Computed values

Compound, Space group, Case, Method, SOC-included HSE06 gap of the input bands [eV]
Cu2CdSiTe2Se2, Fmm2, -, r2SCAN's bands fitted to HSE06's (with spin-orbit coupling), 1.08
AlAuTe2, "I-42d, no. 122", "temperature: 600, bands: hse06, carriers: holes, doping: 19", r2SCAN's bands fitted to HSE06's (with spin-orbit coupling), 1.00